Formula & Theory & Remark & 300 K min. thermal conductivity (Cahill-Pohl) [W m⁻¹ K⁻¹] & Cahill–Pohl κ$_{min}$(T → ∞) [W m⁻¹ K⁻¹] & v$_L$ [km s⁻¹] & Transverse sound velocity [km s⁻¹] \\
\hline
glassy ZrBaTiO$_x$ (Zr:Ba:Ti = 65:19:16) & r2SCAN+rVV10 & a learned potential made the glass & 0.92 & 1.0 & 5.24 & 2.75 \\
amorphous Si77H12N11 at 2.346 g/cm³ & r2SCAN+rVV10 & a learned potential made the glass & 1.1 & 1.4 & 7.73 & 4.39 \\
amorphous Si89Zr11 oxynitride with 20% N & r2SCAN+rVV10 & a learned potential made the glass & 1.1 & 1.4 & 6.46 & 3.72 \\
glassy Ge–As–Se–S (46 at.% Ge, 11 at.% As, 31 at.% Se and 12 at.% S) & r2SCAN+rVV10 & a learned potential made the glass; its conductivities tend to be high & 0.41 & 0.42 & 3.06 & 1.73 \\
glassy AlSiCaO$_x$ (Al:Si:Ca = 57:36:7) & r2SCAN+rVV10 & a learned potential made the glass & 1.2 & 1.4 & 6.65 & 3.74 \\
glassy Ge–Se (9 at.% Ge and 91 at.% Se) & r2SCAN+rVV10 & a learned potential made the glass; its conductivities tend to be high & 0.22 & 0.23 & 1.96 & 1.03 \\
amorphous Hf2Si2O5N2 & r2SCAN+rVV10 & a learned potential made the glass & 0.96 & 1.1 & 5.08 & 2.76 \\
glassy ZnSnGaO$_x$ (Zn:Sn:Ga = 64:29:7) & r2SCAN+rVV10 & a learned potential made the glass & 0.95 & 1.1 & 5.04 & 2.55 \\
glassy BiGaPbO$_x$ (Bi:Ga:Pb = 68:22:10) & r2SCAN+rVV10 & a learned potential made the glass & 0.44 & 0.46 & 2.65 & 1.46 \\
glassy silicon titanium germanium oxide (Ti/(Si+Ti+Ge) = 0.32, Ge/(Si+Ti+Ge) = 0.26) & r2SCAN+rVV10 & a learned potential made the glass & 0.94 & 1.1 & 5.15 & 2.91 \\
glassy Zn-Sn-O (cation ratio Zn:Sn = 71:29) & r2SCAN+rVV10 & a learned potential made the glass & 0.97 & 1.1 & 5.24 & 2.58 \\
glassy SiKNaO$_x$ (Si:K:Na = 50:30:20) & r2SCAN+rVV10 & a learned potential made the glass & 0.81 & 0.89 & 4.68 & 2.64 \\